Cr2RbF6 [P2/m]; r2SCAN+U; crystal density 3.83 g/cm^3; decomposition energy ΔE_d (compound minus competing phases) 57 meV per atom
RhRu3Ta2B4 [P1]; DFT-r2SCAN; crystal density 11.99 g/cm^3; decomposition energy ΔE_d (compound minus competing phases) 26 meV per atom; E_coh 7.05 eV/atom; N(E_F) 0.56 per eV per atom